Computed values

Hf5Mn4Pd (space group P4/mmm, no. 123) was studied in r²SCAN, where its total magnetic moment equals 0.00 μB per formula unit.

Within r²SCAN, Fe9Ge (space group C2/m, no. 12) is found to have a total magnetic moment of 22.93 μB/formula unit.

Y2NiPt (space group Amm2, no. 38) was studied in r²SCAN, where its total magnetic moment equals 0.00 μB per formula unit.

Within rev-vdW-DF2, VSnS2Se2 (space group Pm, no. 6) (remark: another spin order may be lower) is found to have a M_tot of 0.61 μB per formula unit.

VReS2Se2 (space group P-6m2, no. 187) was studied in r²SCAN (remark: doubtful: the cells may be in different spin or electronic states, so their differences needn't come from the stated change; another spin order may be lower), where its net magnetic moment equals 1.49 μB/formula unit.

Within r2SCAN+U, InAl2TiO6 (space group P-1, no. 2) is found to have a M_tot of 0.00 μB per formula unit.

CeSbN (space group P4/nmm, no. 129) was studied in r²SCAN, where its magnetic moment equals 0.00 μB per formula unit.

Ra2MnZrO6 (space group Fm-3m) was studied in r2SCAN+U, where its net moment equals 0.00 μB/formula unit.

Cs2Rb3AgSb2 (space group R-3m) was studied in r2SCAN+rVV10, where its net magnetic moment per f.u. equals 0.00 Bohr magnetons.

Within PBEsol+SOC, Sc2MnIr2NiAl2 (space group P-4m2) (remark: another spin order may be lower) is found to have a total spin moment of 1.58 μB/formula unit.

Within r2SCAN+U, Ga3VO6 (space group P-1, no. 2) is found to have a net moment of 0.00 μB/formula unit.

Sc2Ti19Al39 (space group Pmmm, no. 47) was studied in r²SCAN, where its magnetic moment equals 2.84 μB per formula unit.